DFT results

Crystal & Space group & System & Functional & Result \\
\hline
Ca3Pd2Ag7 & R-3m & - & DFT-r2SCAN & average QTAIM charge of Ca 1.39 e; average QTAIM charge of Pd -0.51 e; average QTAIM charge of Ag -0.45 e \\
titanium(III) oxide chloride & Pmmn, orthorhombic & 600 K & r2SCAN+U+rVV10 & median mean free path of heat-carrying phonons 9.2 nm; thermal-conductivity-weighted median phonon group velocity 3.5 km/s; median relaxation time of heat-carrying phonons 2.8 ps \\
Tb$_2$RuPt & P4/mmm, tetragonal & - & r2SCAN+rVV10 & calculated density 12.68 g/cc; energy relative to competing phases -7 meV atom⁻¹; density of states at the Fermi level 0.26 per eV per atom \\
NaTbSe2 & R-3m & - & r2SCAN+rVV10 and r2SCAN & Frohlich constant for electrons 1.73; polaron binding energy E$_{pol}$ (electron) 47 meV; polaron effective mass m*$_p$ (electron) 0.69 m₀; hole polaron coupling constant (Froehlich alpha) 1.94; hole polaron binding energy 53 meV; polaron-renormalized hole effective mass 1.1 m₀ \\